Computed values

| Compound | Space group | Case | measured | Functional | Result |
|---|---|---|---|---|---|
| hcp Hf | P6$_{3}$/mmc | - | - | r²SCAN | DOS within ~0.2 eV of E$_{F}$ 0.670 states/eV per atom; Fermi-surface average of v$_{F}$ 4.255 10⁵ m/s; direction-averaged Drude plasma frequency 4.285 eV; ω$_{p}$ (basal plane) 4.215 eV; unscreened plasma frequency along c 4.423 eV; product of resistivity and electron mean free path, averaged over directions 14.05 10⁻¹⁶ Ω m² |
| orthorhombic La$_{2}$NiI | Pnma | - | - | r2SCAN+rVV10 | heat of formation -0.77 eV per atom |
| fluorite-type PtAl2 | Fm-3m | - | a = 5.91 Å (fluorite, 298 K), density 7.963 g/cm³ (X-ray) | GGA-PBEsol | unit-cell parameter a 5.897 angstrom; ρ$_{calc}$ 8.067 g/cm3; nearest-neighbor distance averaged over all atoms 2.553 angstrom |
| Sr14C38P7 | P-3 | wavelength: 633, thickness: 10 | - | r2SCAN+rVV10 | CIELAB red–green component -4; b* component in CIE L*a*b* color space 8; CIELAB chroma 9; solar absorptivity of a planar surface 60 %; light transmittance τ$_{v}$ of a layer of thickness 10 nm under daylight illumination 68 %; width of the spectral range with hyperbolic behavior 1.30 eV |